Calculated properties

- w-AlN, V_Al–C_N complex: HSE06 (remark: C_N–v_Al can rearrange into a lower defect; v_Al can rearrange into a lower defect) complex binding energy (isolated defects minus complex) for (C_N-V_Al)′′ from C_N′ + V_Al′ 0.64 eV, complex binding energy (isolated defects minus complex) for (C_N-V_Al)′′′ from C_N′ + V_Al′′ -0.13 eV
- wurtzite GaN (P63mc), As on N's site next to Si on Ga's site: HSE06 complex binding energy (isolated defects minus complex) for Fermi energy at the valence band edge -0.46 eV, complex binding energy (isolated defects minus complex) for Fermi energy at mid-gap -0.06 eV, complex binding energy (isolated defects minus complex) for Fermi energy at the conduction band edge -0.06 eV, complex binding energy (isolated defects minus complex) for neutral pair from neutral constituents -0.06 eV
- N2OSi2 (Cmc21), V_O–V_O complex: HSE06 complex binding energy (isolated defects minus complex) for (V_O-V_O)^{••} from V_O^{×} + V_O^{••} 0.05 eV, complex binding energy (isolated defects minus complex) for (V_O-V_O)^{×} from V_O^{×} + V_O^{×} 0.13 eV, complex binding energy (isolated defects minus complex) for (V_O-V_O)′ from V_O′ + V_O^{×} 0.67 eV, complex binding energy (isolated defects minus complex) for (V_O-V_O)′′ from V_O′ + V_O′ 0.49 eV
- GaInO4Zn (P2/m), V_In–Hf_In complex, alloy with ordered site occupancy: r2SCAN (remark: the host may rearrange around Hf_In–v_In(+1); Hf_In–v_In can rearrange into a lower defect; the host may rearrange around v_In(0)) complex binding energy (isolated defects minus complex) for (Hf_In-V_In)^{•} from Hf_In^{•} + V_In^{×} 0.66 eV
- HfO4Zr (Pc), Mg_Hf–Al_Hf complex, alloy with ordered site occupancy: PBE0 (remark: the host may rearrange around Al_Hf–Mg_Hf(-1)) complex binding energy (isolated defects minus complex) for (Al_Hf-Mg_Hf)′ from Al_Hf^{×} + Mg_Hf′ 1.43 eV
- wurtzite OZn, S_O–Li_Zn complex: PBE0 (remark: Li_Zn probably holds its hole too weakly here) complex binding energy (isolated defects minus complex) for (Li_Zn-S_O)′ from Li_Zn′ + S_O^{×} 0.04 eV
- m-HfO2, Li_i–Sc_Hf complex: HSE06 (remark: some electrons of Sc_Hf–Li_i(-1) may be the host's own; some electrons of Li_i(-1) may be the host's own) complex binding energy (isolated defects minus complex) for Fermi energy at the conduction band edge 0.05 eV
- bixbyite In2O3 (Ia-3), Ga on In's site next to W on In's site: PBE0 complex binding energy (isolated defects minus complex) for (Ga_In-W_In)^{•••} from Ga_In^{×} + W_In^{•••} 0.22 eV
- cubic AsGa, Se_As–O_As complex: r2SCAN (remark: the host may rearrange around O_As–Se_As(0); the host may rearrange around O_As(-1)) complex binding energy (isolated defects minus complex) for (O_As-Se_As)^{×} from O_As′ + Se_As^{•} 0.84 eV
- zinc-blende InP, Cd_In–Cd_In complex: HSE06 (remark: the host may rearrange around Cd_In–Cd_In(+1)) complex binding energy (isolated defects minus complex) for Fermi energy at the valence band edge 0.12 eV
- alpha-quartz O2Si (P3221), N_O–N_O complex: PBE0 (remark: the host may rearrange around N_O–N_O(+2)) complex binding energy (isolated defects minus complex) for (N_O-N_O)^{••} from N_O^{•} + N_O^{•} 1.76 eV
- hexagonal La2O3 (P-3m1), Ge on La's site next to N on O's site: HSE06 (remark: Ge_La–N_O(+8) may not be converged; the host may rearrange around N_O(+7); N_O(+7) may not be converged) complex binding energy (isolated defects minus complex) for (Ge_La-N_O)^{••••••••} from Ge_La^{•} + N_O^{•••••••} 0.44 eV
- baddeleyite (O2Zr), H_i–C_O complex: HSE06 (remark: C_O–H_i(+5) may not be converged; the host may rearrange around C_O(+4)) complex binding energy (isolated defects minus complex) for (C_O-H_i)^{•••••} from C_O^{••••} + H_i^{•} 0.09 eV
- alpha-Al2O3 (R-3c), V_Al–C_Al complex: PBE0 (remark: C_Al–v_Al(-4) may not be converged; v_Al can rearrange into a lower defect) complex binding energy (isolated defects minus complex) for (C_Al-V_Al)′′′′ from C_Al′ + V_Al′′′ -0.53 eV
- rutile O2Sn (P42/mnm), Ta_Sn–Sb_Sn complex: r2SCAN complex binding energy (isolated defects minus complex) for (Sb_Sn-Ta_Sn)^{••} from Sb_Sn^{•} + Ta_Sn^{•} -0.32 eV
- cubic O3Y2 (Ia-3), H_i–Zr_Y complex: r2SCAN complex binding energy (isolated defects minus complex) for (Zr_Y-H_i)^{••} from Zr_Y^{•} + H_i^{•} -0.26 eV, complex binding energy (isolated defects minus complex) for (Zr_Y-H_i)^{×} from Zr_Y^{•} + H_i′ 0.29 eV, complex binding energy (isolated defects minus complex) for (Zr_Y-H_i)′ from Zr_Y^{×} + H_i′ 0.14 eV, complex binding energy (isolated defects minus complex) for (Zr_Y-H_i)′′ from Zr_Y′ + H_i′ -0.05 eV